BEEF-vdW gives intermetallic HfPd2Cu (space group #59) a volume of the unit cell (8 atoms) of 127.4 Å³.

PBEsol gives zinc-blende gallium phosphide (space group #216) a volume of the conventional unit cell (8 atoms) of 160.6 Å³.

PET-OMat-S+D3(BJ) (machine-learned potential) gives CsRbTe2 (space group Pmc21) a unit cell volume of 330.7 Å³ and a number of formula units Z of 2.

revTPSS gives intermetallic HoIr (space group #221) a unit-cell volume (2 atoms) of 38.16 Å³.

r2SCAN+SOC gives chalcopyrite magnesium silicon nitride a unit cell volume of 169.0 Å³, a number of atoms in the cell of 16 and a volume per atom of 10.56 Å³.

MACE-MPA-0 (machine-learned potential) predicts that ScZr3N (space group Pm-3m) has a unit cell volume (Z = 1) of 94.53 Å³ and a volume per atom of 18.91 Å³.

LDA gives TlSe-type thallium indium ditelluride a unit cell volume (Z = 4) of 478.9 Å³ and a volume per atom of 29.93 Å³.

PW91 predicts that MgCd4Se3Te2 (space group #160) has a volume of the conventional unit cell (hexagonal axes, 30 atoms) of 955.1 Å³.

SevenNet-0 (machine-learned potential) predicts that Rb2CaBr2I2 (space group #139) has a conventional cell volume (14 atoms) of 607.8 Å³.

r²SCAN gives the potassium lithium neptunium sulfide K2LiNpS4 (space group #10) a cell volume V (8 atoms) of 197.6 Å³ and a volume per atom of 24.70 Å³.

RPBE+D3 predicts that the sodium barium indium phosphide NaBaIn3P4 (space group #215) has a unit cell volume (9 atoms) of 267.8 Å³.

rev-vdW-DF2 gives Te (space group Cmmm) a volume of the unit cell (2 atoms) of 64.55 Å³ and a volume per atom of 32.27 Å³.

LDA gives LaYGa2O6 (space group I-42m) a unit cell volume of 222.7 Å³ and a number of atoms in the cell of 20.

SevenNet-0 (machine-learned potential) predicts that the chromium manganese antimonide Cr2MnSb3 (space group #164) has a unit cell volume of 244.7 Å³, a number of formula units Z of 2 and a volume per atom of 20.40 Å³.

PBEsol gives chalcopyrite silver indium sulfide a unit cell volume (Z = 4) of 381.6 Å³ and a volume per atom of 23.85 Å³.

r2SCAN+U gives the cesium scandium chromium fluoride CsScCrF6 (space group #119) a cell volume V of 311.6 Å³ and a number of atoms in the cell of 18.